Simulation summary

Q: What does PBEsol+DMFT at 600 K with a fixed double counting give for SmRhGe3 in I4mm (double counting: fixed, bands: pbesol, kelvin: 600) (remark: 4f levels left out)?
A: The magnetic ions' share of the states at the poorer edge of the gap by DMFT, taken as 0 if there is no gap or a wide band sets it is 0.00 %.

Task: estimate the r²SCAN+rVV10 result for Cd2Sn2Sb3P in C2.
Answer: elastic constant (C46) -0.1 GPa

Q: What does r2SCAN give for YSc$_{2}$As$_{3}$ in No. 71?
A: The absorption of a small sphere in water (400 to 700 nm) is 12 μm²/μm³ and the absorption of a small sphere in water (700 to 1350 nm) is 3.7 μm²/μm³.

Task: estimate the r²SCAN+rVV10 result for Tl$_{2}$Te$_{2}$Se$_{3}$ in No. 12.
Answer: states at the Fermi level per eV per atom of its element (Tl 6s) 0.040, states at the Fermi level per eV per atom of its element (Tl 6p) 0.064, states at the Fermi level per eV per atom of its element (Te 5s) 0.019, states at the Fermi level per eV per atom of its element (Te 5p) 0.48 and states at the Fermi level per eV per atom of its element (Se 4p) 0.26

Task: estimate the PBE+U result for CeMoO$_{4}$Cl in No. 7.
Answer: spin moment of Ce 0.21 μB and spin moment of Mo 0.40 μB

Q: What does HSE06 give for RhAl$_{5}$ in No. 189?
A: The formation energy is -0.37 eV per atom.

Q: What does r²SCAN+rVV10 give for ZrNb$_{2}$Pd$_{3}$Zn$_{6}$ in No. 44?
A: The volume is 15.2 Å³ per atom.

Q: What does r2SCAN give for NdAg₂In in Fm3̄m, #225?
A: The vibrational free energy (50 K) is 15 meV/atom, the vibrational free energy (100 K) is 6 meV/atom, the vibrational free energy (200 K) is -26 meV/atom, the vibrational free energy (298 K) is -71 meV/atom, the vibrational free energy (600 K) is -252 meV/atom and the vibrational free energy (1000 K) is -553 meV/atom.